Al2Au2Th (P4/nmm) by DFT (r2SCAN) → density of states at the Fermi energy including spin-orbit interaction 0.39 per eV per atom
PtNi2Ta (Cmcm) by DFT (r2SCAN) → density of states at the Fermi energy including spin-orbit interaction 0.49 per eV per atom, binding energy per atom relative to free atoms (SOC included) 5.96 eV per atom
CsGaSnTe3 (Cmcm) by r2SCAN+rVV10 → density of states at the Fermi energy including spin-orbit interaction 0.06 per eV per atom
BiSb2 (P-3m1) by r2SCAN+rVV10 → density of states at the Fermi energy including spin-orbit interaction 0.10 per eV per atom
CuIr4Y2Si3 (P-4m2) by DFT (r2SCAN) → density of states at the Fermi energy including spin-orbit interaction 0.54 per eV per atom, binding energy per atom relative to free atoms (SOC included) 6.14 eV per atom
NbTi4Hf (P21/m) by DFT (r2SCAN) → density of states at the Fermi energy including spin-orbit interaction 1.23 per eV per atom, binding energy per atom relative to free atoms (SOC included) 5.09 eV per atom
Sn2In2Pt3 (C2/m) by DFT (r2SCAN) → density of states at the Fermi energy including spin-orbit interaction 0.35 per eV per atom
Hf2Co3Ru (R-3m) by DFT (r2SCAN) → density of states at the Fermi energy including spin-orbit interaction 0.83 per eV per atom, binding energy per atom relative to free atoms (SOC included) 5.67 eV per atom
BiSbAs2 (Pm) by r2SCAN+rVV10 → density of states at the Fermi energy including spin-orbit interaction 0.09 per eV per atom
BiAg2Mg (P4/mmm) by DFT (r2SCAN) → density of states at the Fermi energy including spin-orbit interaction 0.24 per eV per atom
Pt2Pd7Sr3 (R-3m) by DFT (r2SCAN) → density of states at the Fermi energy including spin-orbit interaction 0.92 per eV per atom
Zr2HfP2 (P4/mbm) by DFT (r2SCAN) → density of states at the Fermi energy including spin-orbit interaction 0.27 per eV per atom, binding energy per atom relative to free atoms (SOC included) 6.10 eV per atom
IrFe4Ta (F-43m) by DFT (r2SCAN) → density of states at the Fermi energy including spin-orbit interaction 1.03 per eV per atom, binding energy per atom relative to free atoms (SOC included) 5.55 eV per atom
ZnPt2Ni (Pmmm) by DFT (r2SCAN) → density of states at the Fermi energy including spin-orbit interaction 0.44 per eV per atom, binding energy per atom relative to free atoms (SOC included) 4.42 eV per atom
PtTaTe5 (Cmcm) by r2SCAN+rVV10 → density of states at the Fermi energy including spin-orbit interaction 0.21 per eV per atom
La2Ni3PtSb4 (P-4m2) by DFT (r2SCAN) → density of states at the Fermi energy including spin-orbit interaction 0.39 per eV per atom